Crystal, Symmetry, System, Method, Remark, Result, experiment
Al4CO4, Cmc21, "Mg on Al's site, site 4a at 0 0.06 0", r²SCAN with HSE06 band edges, further charges may be stable, zero-phonon transition energy for electron capture by the q = 0 defect 2.58 eV; relaxation energy for electron capture in charge state 0 0.88 eV; average vibrational quantum for electron capture by a centre of charge 0 78 meV; lower bound on the Huang–Rhys factor S for electron capture in charge state 0 11.2; classical activation energy for non-radiative electron capture by a centre of charge 0 0.83 eV; luminescence peak if a centre of charge 0 captures an electron radiatively 1.70 eV, -
RhPdAs, F-43m, -, DFT-r2SCAN, -, shortest Pd–As bond length 2.50 Å; shortest Rh–As bond length 2.50 Å, -
cadmium(II) telluride, -, phosphorus-sodium pair (P_Te–Na_Cd), DFT-HSE06, shallow levels aren't counted, lowest stable charge state -2 e, -
Mg2V3S5, C2/c, "double counting: following, bands: pbesol, kelvin: 600", PBEsol+DMFT at 600 K, -, magnetic-ion PDOS normalized to the total DOS at the poorer DMFT gap edge (0 when the gap is absent or determined by a wide band) 84 %, -
RbCdP, P-6m2, on the lattice of CsCdP, M11, -, calculated band-gap energy 4.36 eV, -
SrN6, Fddd, -, MGGAC, -, calculated min. direct gap 4.528 eV, -
Mg2SiO4, Fd-3m, temperature: 300, Boltzmann equation in r²SCAN, -, "Tr(κ_L)/3 at 300 K from DFT (r2SCAN) and the Boltzmann transport equation 33.36 W/(m K); lattice thermal conductivity along the least conductive direction at 300 K (BTE, r2SCAN) 33.36 W/(m K); ratio of maximum to minimum directional lattice thermal conductivity at 300 K from the Boltzmann transport equation with the r2SCAN functional 1.00; mean fractional phonon linewidth at T = 300 K from r²SCAN Boltzmann transport calculations 0.79 %; ratio of coherence conductivity κ_c to total lattice thermal conductivity κ_L at 300 K (BTE with the r2SCAN functional) 1.94 %", "Mg2SiO4 (forsterite, Pnma): thermal conductivity 5.1 W/(m K) (average value)"
Mg3Cu8Ga, R3m, -, DFT-r2SCAN, -, ⟨q_Bader⟩(Mg) 1.58 e; ⟨q_Bader⟩(Cu) -0.58 e; ⟨q_Bader⟩(Ga) -0.10 e, -
CO2, Pbcn, at 0.5 GPa, rev-vdW-DF2, -, CBM effective mass 0.73 mₑ, -
VO2F, P1, -, DFT-r2SCAN, -, 24 component of the elastic stiffness tensor in Voigt notation 5.5 GPa; 25 component of the elastic stiffness tensor in Voigt notation 5.3 GPa; 26 component of the elastic stiffness tensor in Voigt notation 4.2 GPa; 34 component of the elastic stiffness tensor in Voigt notation 16.8 GPa; 35 component of the elastic stiffness tensor in Voigt notation 8.2 GPa; 36 component of the elastic stiffness tensor in Voigt notation -5.9 GPa, -
Na2PtS2, Cmc21, hole carriers, HSE06 + SOC, -, maximum PF/τ at 300 K 32 ×10¹⁰ W/(m K² s); maximum PF/τ at 600 K 61 ×10¹⁰ W/(m K² s); maximum PF/τ at 900 K 76 ×10¹⁰ W/(m K² s), -
Y3NiGaS7, P63, -, DFT-r2SCAN, -, "largest site-resolved magnetic moment 1.37 Bohr magnetons; spontaneous magnetization 0.00 T; lowest energy among non-FM spin configurations, referenced to FM -32 meV per magnetic atom", -
Ga7AlN6As2, P3m1, "Zn substituting for Ga (site 4 of 7), 1 in 21", MACE-MPA-0 (machine-learned potential), -, energy of substitution -0.24 eV, -
PdAu2, C2/m, -, DFT-r2SCAN, -, Re ε_r at 633 nm wavelength -6.5; imaginary relative permittivity (2nk) at 633 nm 16, -
NaTiSe2, R-3m, -, r²SCAN + SOC, -, orbital magnetic moment of titanium with spins along c -0.019 Bohr magnetons; Ti orbital moment for magnetization along the a axis -0.020 Bohr magnetons; Se orbital moment for magnetization along the a axis 0.002 Bohr magnetons, -
TbCoSi, P4/nmm, -, DFT-r2SCAN, -, Tb 5d orbital occupancy per atom 2.3; occupied Tb 5d band center relative to the Fermi level -2.37 eV; Co 3d orbital occupancy per atom 7.9; occupied Co 3d band center relative to the Fermi level -2.15 eV; Si 3p orbital occupancy per atom 3.1; occupied Si 3p band center relative to the Fermi level -3.20 eV, -
Ba3P, R-3m, -, r²SCAN+rVV10, -, calculated density 3.41 g/cm³; E_compound − E_competing phases 41 meV per atom; atomization energy per atom 3.31 eV atom⁻¹; N(E_F) 0.18 per eV per atom, -
TaNbSi3As, Cm, -, DFT-PBEsol, without LO-TO splitting, ω_max(Γ) 381 cm^-1, -
SrMnSbF, P4/nmm, -, DFT-r2SCAN, -, vibrational free energy F_vib at T = 50 K 28 meV per atom; vibrational free energy F_vib at T = 100 K 24 meV per atom; vibrational free energy F_vib at T = 200 K 3 meV per atom; vibrational free energy F_vib at T = 298 K -29 meV per atom; vibrational free energy F_vib at T = 600 K -169 meV per atom; vibrational free energy F_vib at T = 1000 K -416 meV per atom, -
Al2SiTe, I-42d, -, r²SCAN+rVV10, -, B/G 1.83; compressional wave velocity 5.58 km s⁻¹; shear-wave speed c_s 3.14 km s⁻¹; mean acoustic wave velocity 3.49 km s⁻¹; Debye temperature θ_D 350 K; minimum phonon thermal conductivity 0.75 W/(m K), -
Zr5N2, C2/c, -, DFT-r2SCAN, -, K_0 153 GPa, -
LaMnSbO, P4/nmm, -, DFT-HSE06, -, ε_inf 8.58; refractive index n 2.93; Δn 0.347; electronic zero-frequency reflectivity R(0) 0.241; α_e 14.8 Å³ per formula unit, -
KTlO(1 0 0) surface, C2/m, "K-terminated, with Tl beneath", DFT-r2SCAN, -, surface energy σ 0.17 J/m², -
YBiV2O8, I-4m2, -, DFT-r2SCAN, -, static dielectric constant κ 22.4, -
Sr2Rh4InSb3, P-4m2, -, DFT-r2SCAN, -, Rh 4d orbital occupancy per atom 8.6; occupied Rh 4d band center relative to the Fermi level -2.44 eV; In 5s orbital occupancy per atom 1.3; occupied In 5s band center relative to the Fermi level -5.96 eV; In 5p orbital occupancy per atom 2.1; occupied In 5p band center relative to the Fermi level -3.10 eV, -
CdSn5Te6, C2/m, "(001) biaxial strain, ε = +2%", DFT-PBEsol, -, V/N 30.9 Å3/atom, -
barium silicide, P63/mmc, -, DFT-r2SCAN, -, phonon resistivity ρ_ph perpendicular to c at T = 300 K 28.43 uOhm cm; ρ_ph(300 K) along c 34.38 uOhm cm; electron-phonon interaction constant lambda 0.331; electronic mean free path at T = 300 K 9.468 nm, -
Ti0.8Nb0.2Ox glass, -, -, r²SCAN+rVV10, a learned potential made the glass; this method failed its lab check; its conductivities tend to be low, Allen-Feldman thermal conductivity at 300 K 1.14 W/(m K); thermal diffusivity a (T = 300 K) 0.443 mm²/s, -
Hf3S4Se2, P3m1, -, HSE06+D3(BJ), -, calculated min. direct gap 2.249 eV, -
Nb4Ge2C, Pbam, -, DFT-r2SCAN, -, N_4d(E_F) of Nb in states/(eV·Nb atom) 0.66; N_4s(E_F) of Ge in states/(eV·Ge atom) 0.007; N_4p(E_F) of Ge in states/(eV·Ge atom) 0.12; N_2p(E_F) of C in states/(eV·C atom) 0.042, -
cubic Pt(110) deposited on tetragonal Si3Ge(112) [diamond structure (110)], -, -, r²SCAN+rVV10, this method failed a lab check: work of separation, interfacial work of separation 4.82 J/m², -
LiSrAs, P63/mmc, -, DFT-r2SCAN, -, calculated band-gap energy 1.64 eV, -